DFT results

Crystal  Symmetry  Method  Result
FeCo9Ni2  P3m1, trigonal  PET-OMat-S (machine-learned potential)  volume of the conventional unit cell 130.3 Å³; number of formula units Z 1
C2O2N2Br2  P212121, orthorhombic  r2SCAN+rVV10  unit cell volume (Z = 4) 574.4 Å³